Simulation summary

formula & symmetry & method & unit cell volume (Z = 2) [Å³] \\
\hline
tetragonal TiNi$_{2}$Cu & No. 119 & DFT-PBEsol & 92.87 \\